Within r2SCAN+rVV10, NaTbSe2 [R-3m] (at T = 300 K) is found to have a median speed (heat carriers along the worst direction) of 1.1 km/s and a median lifetime (heat carriers along the worst direction) of 12 ps. Sc3ZrC2S2 [P3m1] was studied in DFT (r2SCAN) (remark: metallic, and in good metals electrons carry most of the heat), where its bulk over shear modulus equals 1.37, its longitudinal sound speed equals 8.15 km/s, its transverse sound speed equals 4.96 km/s, its mean sound speed equals 5.48 km/s, its Debye temperature equals 656 K and its minimum lattice thermal conductivity equals 1.6 W/(m K). Within Stillinger-Weber (force field), Hg2Zn3Se4Te [R3m] (remark: without LO-TO splitting) is found to have a highest zone-center phonon frequency of 317 cm-1. Holes in Ca2AgScTe4 [P2/m] was studied in r2SCAN with spin–orbit coupling (remark: The undoped crystal's own electrons and holes change the coefficient by 10 μV/K or more up to 10¹⁹ per cm³ at 600 K and up to 10²⁰ at 900 K, and the second set's often at heavier doping and lower temperature too. Those values, of which some even have their sign reversed, hang on the gap, and on giving electrons and holes the same relaxation time. r2SCAN usually makes a gap too narrow. HSE06 gives these bands a gap of 0.77 eV), where its Seebeck coefficient at 300 K (doping 1e+18 per cm³) equals 422 μV/K, its Seebeck coefficient at 300 K (doping 1e+19 per cm³) equals 233 μV/K, its Seebeck coefficient at 300 K (doping 1e+20 per cm³) equals 83 μV/K and its Seebeck coefficient at 300 K (doping 1e+21 per cm³) equals 40 μV/K. Within DFT (r2SCAN), CuF3 [Im-3] is found to have a volume of 11.7 Å³/atom. Within DFT (r2SCAN), BaMgGaSn2 [I-4m2] is found to have a colour CIELAB (L*) of 80, a colour CIELAB (a*) of -1, a colour CIELAB (b*) of 2 and a colour CIELAB (C*) of 2. CaMg3Au4 [P4/mmm] was studied in DFT (r2SCAN), where its interband ε2 (3 eV) equals 2.2 and its interband ε2 (5 eV) equals 3.6. MgV3O9 [C2/c] was studied in DFT (r2SCAN) (remark: has imaginary modes), where its most imaginary phonon frequency equals -78 cm-1. The (01-11) surface of Co2Ga3 [P-3m1] was studied in DFT (r2SCAN), where its work function equals 4.45 eV. Cs2CrClBr5 [I4mm] was studied in PBEsol+DMFT, where its largest lasting moment of a d shell in the paramagnet equals 3.130 μB and its largest instantaneous moment of a d shell equals 3.366 μB. Within r2SCAN+D3(BJ), V2CAs2 [R-3m] ((0001) biaxial strain, ε = -1.5%) is found to have a strain normal to the (0001) plane of 1.018 %. Sr3NiZn2 [Pnma] was studied in DFT (r2SCAN), where its formation energy equals -0.14 eV/atom. Y3FeTe [P2_1/m] was studied in r2SCAN+rVV10, where its states at the Fermi level equals 0.72 per eV per atom. Within r2SCAN+rVV10, a SrTiO3(100)/Ta2O5(110) junction is found to have a work of separation of 1.57 J/m², a shortest distance across of 1.85 Å and an interface dipole of -0.156 eV. Within DFT (r2SCAN), AgAu6Zn4 [I-42m] is found to have an interband ε2 (0.5 eV) of 174, an interband ε2 (0.75 eV) of 138, an interband ε2 (1 eV) of 70, an interband ε2 (1.25 eV) of 39, an interband ε2 (1.5 eV) of 25 and an interband ε2 (2 eV) of 14. Within HSE06 with spin–orbit coupling, CaP2 [P2_1/c] is found to have a undoped Seebeck coefficient (best conducting, 900 K) of 126 μV/K, a undoped Seebeck coefficient (second, 900 K) of 144 μV/K and a undoped Seebeck coefficient (third, 900 K) of -378 μV/K. In2Al2P3As [P-4m2] was studied in DFT (LDA), where its formation energy equals -0.40 eV/atom. In experiments on NaAlSiO4 (nepheline, hexagonal, P63), the density is 2.623 g/cm³ (298 K). Within DFT (r2SCAN), NaAlSiO4 [P213] is found to have an energy above hull of 18 meV/atom, a cohesive energy of 5.91 eV/atom and a density of 2.39 g/cm³. The (001) surface of Mo3N2 [C2/m] was studied in DFT (r2SCAN), where its surface energy equals 2.13 J/m2. Within r2SCAN+rVV10, TiSe2 [R-3m] is found to have a bulk modulus of 34 GPa. Within DFT (PBEsol), wurtzite MgSe [P6_3mc] is found to have a volume of 26.2 Å³/atom. Rb2BaCd2Se4 [C2/m] was studied in r2SCAN+rVV10, where its electron density of states mass equals 0.25 m_e, its effective density of conduction states at 300 K equals 3.2e+18 per cm³, its distance to the next conduction band equals 0.89 eV, its hole mass equals 1.2 m_e, its hole density of states mass equals 3.4 m_e and its effective density of valence states at 300 K equals 1.6e+20 per cm³. A P atom occupying an O lattice site (P_{O}) in anticotunnite Li2O was studied in the study of a defect (r2SCAN, along one configuration coordinate), where its width of the defect's emission band at half its height, at 300 K equals 0.70 eV and its defect's Huang-Rhys factor equals 14.2. Within DFT (r2SCAN), Ba2PtAu3Ga4 [P-4m2] is found to have a resistivity times mean free path along worst axis of 32.0 ×10⁻¹⁶ Ω m². Sr2FeAlO6 [P4/mmm] (at T = 300 K) was studied in r2SCAN+U (remark: metallic, and in good metals electrons carry most of the heat; the lattice part leaves out scattering by electrons, so may be too high), where its lattice thermal conductivity (a) equals 7.8 W/(m K), its lattice thermal conductivity (b) equals 7.8 W/(m K) and its lattice thermal conductivity (c) equals 6.2 W/(m K). Within hybrid DFT (HSE06), the (100) surface of half-Heusler HfPdSn [F-43m] (ending in half a plane of Pd over HfSn, from the bulk band edges) is found to have a surface ionization energy of 4.34 eV. Within DFT (r2SCAN), VCo15Ni4 [P4/mmm] is found to have a magnetisation of 1.50 T and a spin polarisation at Fermi level of -71 %. Interstitial Cl in BaSi6ON8 [Imm2] was studied in r2SCAN, against HSE06's band edges, where its defect's acceptor level, above the valence-band top equals 2.80 eV and its defect's deepest level, from the nearer band edge equals 2.80 eV. Within DFT (r2SCAN), Ca3MoO6 [C2/m] (remark: has imaginary modes) is found to have an electronic permittivity of 4.39, a refractive index of 2.10, a birefringence of 0.042, a reflectance below the gap of 0.125, an electronic polarisability of 16.5 Å³ per formula unit and a highest polar longitudinal frequency of 767 cm-1. Within DFT (r2SCAN), Ca3Au2In3 [P-62m] is found to have a unscreened plasma energy of free electrons of 5.13 eV, a least unscreened plasma energy over polarisations of 4.93 eV, a lowest plasmon of 7.16 eV, a plasmonic quality −ε1/ε2 at 633 nm of 0.88, a sunlight absorbed by an opaque piece of 29 % and a daylight through a 10 nm film of 32 %. MnNiRuSi [F-43m] was studied in DFT (r2SCAN), where its electrons per atom (filled shells, Si 3p) equals 3.0 and its band centre from the Fermi level (filled shells, Si 3p) equals -5.07 eV. Ca3Rh2H [C2/c] was studied in DFT (r2SCAN), where its mean interband ε2 from 800 to 2500 nm equals 16.